orthorhombic barium chromium vanadium oxide (BaCr$_2$VO$_6$) (space group Cmc2$_1$, #36) (temperature: 300, mass of: Ba, mass: 226.0) was studied in Boltzmann equation in r²SCAN+U, with Ba's mass set to 226 (remark: without scattering by spins), where its average lattice thermal conductivity at 300 K (BTE, r2SCAN+U) with the atomic mass of one element changed equals 8.50 W m-1 K-1, its phonon thermal conductivity κ$_{ph}$ in the best heat-conducting direction at 300 K with the mass of one atomic species altered (Boltzmann transport, r2SCAN with a Hubbard U correction) equals 12.20 W m-1 K-1, its r2SCAN+U BTE phonon thermal conductivity κ$_{ph}$ in the direction of poorest heat conduction at 300 K, with one element's atomic mass changed equals 2.93 W m-1 K-1, its ratio of κ$_{ph}$ in the most conductive direction to that in the least conductive at 300 K with one element assigned a different mass (BTE, r2SCAN with Hubbard U) equals 4.17, its average isotopically pure lattice thermal conductivity at 300 K (BTE, r2SCAN+U, atomic mass of one element modified) equals 8.56 W m-1 K-1 and its r²SCAN+U phonon BTE thermal conductivity in the a direction at 300 K with a modified mass for one atomic species equals 12.20 W m-1 K-1.